Calculated properties

CoNi2 [P-3m1] by PBEsol+DMFT → electronic heat capacity coefficient γ 51.39 mJ/(mol K²)
orthorhombic Ag<sub>3</sub>InSn<sub>2</sub> [Cmcm, #63] by r2SCAN → energy above hull 96 meV/atom, cohesive energy 2.86 eV/atom, states at Fermi level 0.26 per eV per atom, unenhanced Sommerfeld coefficient 3.66 mJ/(mol K²), density 8.32 g/cm³, formation energy with spin-orbit coupling 0.061 eV/atom
NiIr2Ge4 [C2/m] by r2SCAN → energy above hull 66 meV/atom, cohesive energy 5.16 eV/atom, states at Fermi level 0.31 per eV per atom, unenhanced Sommerfeld coefficient 5.18 mJ/(mol K²), density 10.51 g/cm³, formation energy with spin-orbit coupling -0.231 eV/atom
orthorhombic Ca<sub>4</sub>Ni<sub>3</sub>Zn [Pmm2, #25] by r2SCAN → energy above hull 41 meV/atom, cohesive energy 3.09 eV/atom, states at Fermi level 0.60 per eV per atom, unenhanced Sommerfeld coefficient 11.28 mJ/(mol K²), density 3.65 g/cm³
tetragonal Ir<sub>2</sub>NiO<sub>6</sub> [P4<sub>2</sub>/mnm, #136] by PBEsol+DMFT → electronic heat capacity coefficient γ 21.681 mJ/(mol K²)
orthorhombic CaYPt<sub>2</sub> [Pmn2<sub>1</sub>, #31] by r2SCAN → energy above hull 0.0 meV/atom, cohesive energy 5.56 eV/atom, states at Fermi level 0.34 per eV per atom, unenhanced Sommerfeld coefficient 3.24 mJ/(mol K²), density 9.56 g/cm³, formation energy with spin-orbit coupling -1.121 eV/atom
tetragonal vanadium dihydride (VH2) [I4/mmm, #139] by PBEsol+DMFT at 600 K with a fixed double counting → magnetic ions' share of the states at the poorer edge of the gap by DMFT, taken as 0 if there is no gap or a wide band sets it 0.00 %, electronic heat capacity coefficient by DMFT 6.3 mJ/(mol K²)
trigonal Sr<sub>3</sub>MgAs<sub>6</sub>O<sub>18</sub>I<sub>2</sub> [P3, #143] by r2SCAN+rVV10, harmonic, at constant volume → harmonic heat capacity at 298 K by r2SCAN 534 J/(mol K)